First-principles data

Task: estimate the r2SCAN+U result for NpNaRb$_2$F$_6$ in No. 12.
Answer: computed minimum direct energy gap 1.93 eV and bandgap calculated with spin–orbit coupling (SOC) 1.63 eV

Task: estimate the HSE06 result for YNaFr$_2$Cl$_6$ in No. 225.
Answer: computed minimum direct energy gap 6.53 eV, bandgap calculated with spin–orbit coupling (SOC) 6.49 eV and computed min. direct gap (incl. SOC) 6.49 eV

Task: estimate the r2SCAN+U result for ZrMnO$_3$ in No. 148.
Answer: computed minimum direct energy gap 3.70 eV

Task: estimate the HSE06 result for Ti$_3$VSb$_2$P$_6$O$_{24}$ in No. 146.
Answer: computed minimum direct energy gap 0.98 eV and bandgap calculated with spin–orbit coupling (SOC) 0.96 eV

Task: estimate the GW (G₀W₀@r2SCAN) result for B1 PbSe.
Answer: computed minimum direct energy gap 0.87 eV, quasiparticle weight at the valence band maximum 0.76, spectral weight of the quasiparticle peak at the CBM 0.78, bandgap calculated with spin–orbit coupling (SOC) 0.32 eV and computed min. direct gap (incl. SOC) 0.32 eV
As measured, it has a smallest direct gap of 0.29 eV (rocksalt, 300 K, direct) and a band gap of 0.26 eV (halite, 298 K).

Q: What does r2SCAN+rVV10 give for La7BBr12 in R-3?
A: The computed minimum direct energy gap is 0.28 eV.

Task: estimate the HSE06 result for W$_2$AgTmO$_8$ in No. 13 (remark: 4f levels left out).
Answer: computed minimum direct energy gap 3.55 eV and bandgap calculated with spin–orbit coupling (SOC) 3.28 eV

Q: What does HSE06 give for Na3CrV2Se6 in C2/m?
A: The computed minimum direct energy gap is 1.12 eV.

Q: What does r2SCAN give for VCdNaO$_4$ in No. 63?
A: The computed minimum direct energy gap is 3.34 eV.

Task: estimate the r2SCAN result for LiMg2ScSe4 in P2/m.
Answer: computed minimum direct energy gap 1.38 eV

Task: estimate the HSE06+D3 result for spinel Cr$_2$HgS$_4$ (remark: D3 may have made this false).
Answer: computed minimum direct energy gap 1.10 eV
As measured, it has an optical gap of 1.4 eV (spinel, 298 K).

Task: estimate the HSE06 result for PaRb$_3$F$_8$ in No. 139.
Answer: computed minimum direct energy gap 6.79 eV, bandgap calculated with spin–orbit coupling (SOC) 6.60 eV and computed min. direct gap (incl. SOC) 6.60 eV

Task: estimate the HSE06 result for AlZn$_3$CuSe$_2$S$_3$ in No. 21.
Answer: computed minimum direct energy gap 2.59 eV, crystallographic density D$_x$ 4.35 g/cm^3 and energy relative to the most stable decomposition products 15 meV/atom

Task: estimate the HSE06 result for SnAg$_2$BaS$_4$ in No. 23.
Answer: computed minimum direct energy gap 1.87 eV

Q: What does HSE06 give for AlLiCs$_2$F$_6$ in No. 225?
A: The computed minimum direct energy gap is 9.40 eV.

Task: estimate the HSE06 result for VNaCs$_2$O$_4$ in No. 11.
Answer: computed minimum direct energy gap 5.67 eV and bandgap calculated with spin–orbit coupling (SOC) 5.58 eV